Computed values

crystal; symmetry; functional; real part of the dielectric function at 633 nm; ε2 at 633 nm
Zn2NiCa2; Ibam, no. 72; r2SCAN; -5.5; 10
Ga5Ni2Zr; I4/mmm, no. 139; r2SCAN; 1.8; 27
La2ScIn3; P4/mmm; r2SCAN; -4.0; 20
Zn4Ni5Mo; P4/mmm, no. 123; r2SCAN; -7.8; 21
Cu3PdSr2Sb4; P-4m2, no. 115; r2SCAN; 1.0; 5.6
Rh5Hf2Ge; Pbam, no. 55; r2SCAN; 15; 26
AuFe2V2; P4/mbm, no. 127; r2SCAN; 2.2; 25
SrNiIn; Pnma; r2SCAN; -2.3; 14
Zn17Yb2; R-3m, no. 166; r2SCAN; -5.1; 25
Y4Ni3Al; Pmm2; r2SCAN; -6.1; 17
PtPd4; I4/m, no. 87; r2SCAN; -19; 19
RhTi6Te2; P-62m, no. 189; r2SCAN; -2.6; 24
Sc6AsP2Se3; C2/m; r2SCAN; 5.5; 5.3
SnRh6Mg5; Cmmm, no. 65; r2SCAN; -5.1; 15
Ir4ZrY3; P4/mmm, no. 123; r2SCAN; -6.6; 13
Ga8Yb3; Immm, no. 71; r2SCAN; 6.7; 22